Computed values

* a-HfO₂ covered by crystalline TaVC₂, interfacial oxygen 4.5 nm⁻²: r2SCAN (remark: a learned potential made the glass; this method failed its lab check) effective gate work function φm,eff 4.088 eV
* a-HfSiO₄ covered by CrRu: r2SCAN (remark: a learned potential made the glass; this method failed a lab check: effective work function on HfO₂) effective gate work function φm,eff 4.32 eV